Calculated properties

* Mg5S4Se (R3m): r2SCAN+D4 unit cell volume (hexagonal axes, 30 atoms) 694.5 Å³
* Bi2CaO4 (Pnma): DFT-r2SCAN unit cell volume (Z = 4) 446.9 Å³
* Ba3N2NiO (P4/mmm): DFT-r2SCAN unit cell volume (Z = 1) 149.9 Å³, volume per atom 21.42 Å³
* Ba3Gd2P4S16 (Pbcn): RPBE unit cell volume (Z = 4) 2804 Å³, volume per atom 28.04 Å³
* SrPbZnO2ICl (Cm): DFT-PBEsol unit cell volume 317.4 Å³, number of atoms in the cell 14
* Nd2BiO2 (I4/mmm): DFT-PBEsol unit cell volume (10 atoms) 210.3 Å³
* Cs2MoOBr5 (I4mm): CHGNet 0.3.0 (machine-learned potential) unit cell volume (Z = 2) 667.2 Å³
* cotunnite HfO2 (Pnma): PET-MAD-S 1.6 (machine-learned potential) unit cell volume (Z = 4) 119.0 Å³, volume per atom 9.916 Å³
* LiVIrAl (F-43m): DFT-r2SCAN unit cell volume 210.5 Å³, number of atoms in the cell 16
* AlLiO2 (P3m1): MACE-MPA-0 (machine-learned potential) unit cell volume 41.35 Å³, number of formula units Z 1
* Cu2InPd2Sn (I4mm): DFT-PBEsol unit cell volume (12 atoms) 195.6 Å³, volume per atom 16.30 Å³
* W2AgCuAl8 (P312): DFT-PBEsol unit cell volume 181.7 Å³, number of formula units Z 1, volume per atom 15.14 Å³
* pyrite-type ZnSe2 (Pa-3): PBE+D3(BJ) unit cell volume (Z = 4) 245.7 Å³
* Mg2O3Zn (I4/mmm): DFT-r2SCAN unit cell volume 113.4 Å³, number of formula units Z 2
* O6SeSr2Zn (P1): DFT-r2SCAN unit cell volume 1174 Å³, number of formula units Z 8, volume per atom 14.67 Å³
* Cd2GeO8PbZn2 (Pmm2): DFT-r2SCAN unit cell volume (14 atoms) 176.1 Å³, volume per atom 12.58 Å³
* Au6GaGe2 (C2/m): DFT-r2SCAN unit cell volume (Z = 2) 355.1 Å³, volume per atom 19.73 Å³
* CoIn (Pm-3m): DFT-PBEsol unit cell volume (2 atoms) 29.08 Å³
* S3W (P4/mbm): PBE+D3(BJ) unit cell volume (Z = 4) 546.1 Å³, volume per atom 34.13 Å³
* Mo6SiSn (P4/mmm): DFT-r2SCAN unit cell volume 125.4 Å³, number of formula units Z 1
* SbSc4SnTe2 (P2/m): DFT-HSE06 unit cell volume (8 atoms) 203.1 Å³
* Si3Ti3W2 (P63/mcm): PET-MAD-S 1.6 (machine-learned potential) unit cell volume (Z = 2) 241.5 Å³
* O2S (P1): r2SCAN+D3(BJ) unit cell volume 103.9 Å³, number of atoms in the cell 6
* B2Al2NP3 (P3m1): DFT-PBEsol unit cell volume (8 atoms) 106.5 Å³, volume per atom 13.31 Å³
* CdPbSe2 (P3m1): rSCAN unit cell volume (4 atoms) 135.1 Å³
* ZrTiO4 (P2/c): DFT-PBEsol unit cell volume (12 atoms) 153.0 Å³
* Ca2O6TiZr (P4/mmm): DFT-r2SCAN unit cell volume 126.6 Å³, number of formula units Z 1
* Pd3Au2Bi2 (C2/m): DFT-r2SCAN unit cell volume (Z = 2) 269.9 Å³
* Hf2Ga2N (P3): DFT-r2SCAN unit cell volume (Z = 9) 678.1 Å³, volume per atom 15.07 Å³
* CoIr5Si3 (I-4m2): DFT-HSE06 (remark: doubtful) unit cell volume 260.4 Å³, number of atoms in the cell 18
* InWN2 (P-6m2): DFT-PBEsol unit cell volume 51.08 Å³, number of formula units Z 1
* InO4W (Pmmm): DFT-r2SCAN unit cell volume (12 atoms) 147.3 Å³